Formula & Space group & Method & Average electron effective mass (G0W0) [m₀] \\
\hline
orthorhombic SrNb2O4 & No. 57 & G0W0 from r2SCAN, with spin-orbit coupling where it matters, averaged at 300 K, over all directions & 0.807 \\